Computed values

Compound & Symmetry & Theory & Density [g/cm³] & Energy above competing phases [meV/atom] & Cohesive energy [eV/atom] \\
\hline
Cd$_{8}$SSe$_{7}$ & F$\bar{4}$3m, cubic & r2SCAN+rVV10 & 5.51 & 3 & 2.77 \\